Simulation summary

Calculations on monoclinic BaSrAg (C2/m) with r2SCAN meta-GGA yield an energy above the hull (EAH) of 36 meV per atom, a cohesive energy of 2.40 eV atom⁻¹, a total density of states (TDOS) at EF of 0.94 per eV per atom, a bare linear specific-heat coefficient γb of 6.69 mJ/(mol K²) and a D_calc of 4.55 g/cm3.

With r2SCAN+rVV10, we obtain for trigonal HgGaI (P3m1) an energy above the hull (EAH) of 92 meV per atom, a cohesive energy of 1.90 eV atom⁻¹, a total density of states (TDOS) at EF of 0.03 per eV per atom, a bare linear specific-heat coefficient γb of 0.21 mJ/(mol K²), a D_calc of 7.05 g/cm3 and a heat of formation with spin-orbit effects included of -0.139 eV atom⁻¹.

With r2SCAN meta-GGA, we obtain for hexagonal Mn2AuN (P63/mmc) an energy above the hull (EAH) of 18 meV per atom, a cohesive energy of 4.13 eV atom⁻¹, a total density of states (TDOS) at EF of 0.37 per eV per atom, a bare linear specific-heat coefficient γb of 3.48 mJ/(mol K²), a D_calc of 10.31 g/cm3 and a heat of formation with spin-orbit effects included of -0.470 eV atom⁻¹.

Calculations on Mg3Ga (I4/mmm) with r2SCAN meta-GGA yield an energy above the hull (EAH) of 62 meV per atom, a cohesive energy of 2.05 eV atom⁻¹, a total density of states (TDOS) at EF of 0.37 per eV per atom, a bare linear specific-heat coefficient γb of 3.48 mJ/(mol K²) and a D_calc of 2.92 g/cm3.

With r2SCAN meta-GGA, we obtain for monoclinic Ta2V2C3 (C2/m) an energy above the hull (EAH) of 2 meV per atom, a cohesive energy of 7.55 eV atom⁻¹, a total density of states (TDOS) at EF of 0.50 per eV per atom, a bare linear specific-heat coefficient γb of 8.26 mJ/(mol K²), a D_calc of 10.51 g/cm3 and a heat of formation with spin-orbit effects included of -0.681 eV atom⁻¹.

With r2SCAN meta-GGA, we obtain for Mo5As4 (I4/m) an energy above the hull (EAH) of 0.0 meV per atom, a cohesive energy of 4.72 eV atom⁻¹, a total density of states (TDOS) at EF of 0.41 per eV per atom, a bare linear specific-heat coefficient γb of 8.64 mJ/(mol K²) and a D_calc of 8.49 g/cm3.

With r2SCAN meta-GGA, we obtain for monoclinic LaVN2 (C2) an energy above the hull (EAH) of 57 meV per atom, a cohesive energy of 5.96 eV atom⁻¹, a total density of states (TDOS) at EF of 0.24 per eV per atom, a bare linear specific-heat coefficient γb of 2.20 mJ/(mol K²) and a D_calc of 6.01 g/cm3.

With r2SCAN meta-GGA, we obtain for tetragonal VMoPd (P4/nmm) an energy above the hull (EAH) of 69 meV per atom, a cohesive energy of 4.95 eV atom⁻¹, a total density of states (TDOS) at EF of 0.81 per eV per atom, a bare linear specific-heat coefficient γb of 5.76 mJ/(mol K²) and a D_calc of 9.59 g/cm3.

With r2SCAN meta-GGA, we obtain for monoclinic La8CoAg2 (C2/m) an energy above the hull (EAH) of 37 meV per atom, a cohesive energy of 3.90 eV atom⁻¹, a total density of states (TDOS) at EF of 0.86 per eV per atom, a bare linear specific-heat coefficient γb of 22.3 mJ/(mol K²) and a D_calc of 6.83 g/cm3.

With r2SCAN meta-GGA, we obtain for tetragonal Y4NiAl3 (P4/mmm) an energy above the hull (EAH) of 71 meV per atom, a cohesive energy of 4.39 eV atom⁻¹, a total density of states (TDOS) at EF of 0.35 per eV per atom, a bare linear specific-heat coefficient γb of 6.56 mJ/(mol K²) and a D_calc of 4.60 g/cm3.

Calculations on tetragonal BaGa2Sn2 (I4/mmm) with r2SCAN meta-GGA yield an energy above the hull (EAH) of 52 meV per atom, a cohesive energy of 3.26 eV atom⁻¹, a total density of states (TDOS) at EF of 0.35 per eV per atom, a bare linear specific-heat coefficient γb of 4.10 mJ/(mol K²), a D_calc of 6.17 g/cm3 and a heat of formation with spin-orbit effects included of -0.411 eV atom⁻¹.

Calculations on trigonal HfTiAs2 (P-3m1) with r2SCAN meta-GGA yield an energy above the hull (EAH) of 22 meV per atom, a cohesive energy of 5.28 eV atom⁻¹, a total density of states (TDOS) at EF of 0.64 per eV per atom, a bare linear specific-heat coefficient γb of 6.08 mJ/(mol K²), a D_calc of 8.24 g/cm3 and a heat of formation with spin-orbit effects included of -1.084 eV atom⁻¹.

With r2SCAN meta-GGA, we obtain for tetragonal Ba2Pt4Zn3Ga (P-4m2) an energy above the hull (EAH) of 45 meV per atom, a cohesive energy of 4.14 eV atom⁻¹, a total density of states (TDOS) at EF of 0.42 per eV per atom, a bare linear specific-heat coefficient γb of 9.9 mJ/(mol K²), a D_calc of 10.6 g/cm3 and a heat of formation with spin-orbit effects included of -0.708 eV atom⁻¹.

With r2SCAN meta-GGA, we obtain for SrRhGeN (P4/nmm) an energy above the hull (EAH) of 0.0 meV per atom, a cohesive energy of 4.82 eV atom⁻¹, a total density of states (TDOS) at EF of 0.12 per eV per atom, a bare linear specific-heat coefficient γb of 1.16 mJ/(mol K²) and a D_calc of 6.48 g/cm3.

Calculations on orthorhombic Ta6RhPt5 (Immm) with r2SCAN meta-GGA yield an energy above the hull (EAH) of 0.0 meV per atom, a cohesive energy of 7.47 eV atom⁻¹, a total density of states (TDOS) at EF of 0.53 per eV per atom, a bare linear specific-heat coefficient γb of 14.9 mJ/(mol K²), a D_calc of 18.69 g/cm3 and a heat of formation with spin-orbit effects included of -0.672 eV atom⁻¹.

Calculations on hexagonal YNb6Sn6 (P6/mmm) with r2SCAN meta-GGA yield an energy above the hull (EAH) of 0.0 meV per atom, a cohesive energy of 5.15 eV atom⁻¹, a total density of states (TDOS) at EF of 0.17 per eV per atom, a bare linear specific-heat coefficient γb of 5.2 mJ/(mol K²), a D_calc of 8.11 g/cm3 and a heat of formation with spin-orbit effects included of -0.361 eV atom⁻¹.

With r2SCAN meta-GGA, we obtain for tetragonal CrMn2CuN (P-4m2) an energy above the hull (EAH) of 99 meV per atom, a cohesive energy of 4.04 eV atom⁻¹, a total density of states (TDOS) at EF of 0.34 per eV per atom, a bare linear specific-heat coefficient γb of 4.00 mJ/(mol K²) and a D_calc of 6.56 g/cm3.

With r2SCAN meta-GGA, we obtain for monoclinic Cu3Ag (P21/m) an energy above the hull (EAH) of 85 meV per atom, a cohesive energy of 3.55 eV atom⁻¹, a total density of states (TDOS) at EF of 0.29 per eV per atom, a bare linear specific-heat coefficient γb of 2.76 mJ/(mol K²) and a D_calc of 9.56 g/cm3.

With r2SCAN meta-GGA, we obtain for ScHf2Ni3 (P4/mmm) an energy above the hull (EAH) of 62 meV per atom, a cohesive energy of 5.55 eV atom⁻¹, a total density of states (TDOS) at EF of 0.66 per eV per atom, a bare linear specific-heat coefficient γb of 9.30 mJ/(mol K²), a D_calc of 10.04 g/cm3 and a heat of formation with spin-orbit effects included of -0.436 eV atom⁻¹.

Calculations on monoclinic Zr3NiPd3As4 (Pm) with r2SCAN meta-GGA yield an energy above the hull (EAH) of 19 meV per atom, a cohesive energy of 5.04 eV atom⁻¹, a total density of states (TDOS) at EF of 0.12 per eV per atom, a bare linear specific-heat coefficient γb of 3.0 mJ/(mol K²) and a D_calc of 8.07 g/cm3.

Calculations on monoclinic Sr3Au2As4 (C2/m) with r2SCAN+rVV10 yield an energy above the hull (EAH) of 79 meV per atom, a cohesive energy of 3.79 eV atom⁻¹, a total density of states (TDOS) at EF of 0.09 per eV per atom, a bare linear specific-heat coefficient γb of 1.89 mJ/(mol K²), a D_calc of 7.06 g/cm3 and a heat of formation with spin-orbit effects included of -0.942 eV atom⁻¹.

With r2SCAN+rVV10, we obtain for tetragonal CaLaSb (I4/mmm) an energy above the hull (EAH) of 0.0 meV per atom, a cohesive energy of 4.16 eV atom⁻¹, a total density of states (TDOS) at EF of 0.46 per eV per atom, a bare linear specific-heat coefficient γb of 3.24 mJ/(mol K²), a D_calc of 5.24 g/cm3 and a heat of formation with spin-orbit effects included of -1.074 eV atom⁻¹.

Calculations on orthorhombic Pt3Zn2Al (Cmmm) with r2SCAN meta-GGA yield an energy above the hull (EAH) of 4 meV per atom, a cohesive energy of 4.72 eV atom⁻¹, a total density of states (TDOS) at EF of 0.19 per eV per atom, a bare linear specific-heat coefficient γb of 2.70 mJ/(mol K²), a D_calc of 14.48 g/cm3 and a heat of formation with spin-orbit effects included of -0.764 eV atom⁻¹.

Calculations on orthorhombic La3Pd5Ge (Imma) with r2SCAN meta-GGA yield an energy above the hull (EAH) of 27 meV per atom, a cohesive energy of 4.91 eV atom⁻¹, a total density of states (TDOS) at EF of 0.45 per eV per atom, a bare linear specific-heat coefficient γb of 9.45 mJ/(mol K²) and a D_calc of 8.82 g/cm3.